We ran LDA on Co3Al (Fm-3m) and found that its computed VBM–CBM gap is 0.00 eV.